r2SCAN+D3(BJ) predicts that TaTi$_{2}$S$_{2}$Se$_{4}$ in P3m1 has a unit cell volume of 195.8 Å³ and a number of atoms in the cell of 9.